First-principles data

triclinic BaVF$_{6}$ (space group P$\bar{1}$, triclinic) by r2SCAN+U -> 11 component of the elastic stiffness tensor in Voigt notation 52.6 GPa, 12 component of the elastic stiffness tensor in Voigt notation 38.8 GPa, 13 component of the elastic stiffness tensor in Voigt notation 33.3 GPa, 22 component of the elastic stiffness tensor in Voigt notation 60.3 GPa, 23 component of the elastic stiffness tensor in Voigt notation 28.3 GPa, 33 component of the elastic stiffness tensor in Voigt notation 59.7 GPa
orthorhombic LaSnGe (space group Cmcm, orthorhombic) by DFT (r2SCAN) -> 11 component of the elastic stiffness tensor in Voigt notation 92.5 GPa, 12 component of the elastic stiffness tensor in Voigt notation 45.3 GPa, 13 component of the elastic stiffness tensor in Voigt notation 35.0 GPa, 22 component of the elastic stiffness tensor in Voigt notation 68.8 GPa, 23 component of the elastic stiffness tensor in Voigt notation 45.2 GPa, 33 component of the elastic stiffness tensor in Voigt notation 104 GPa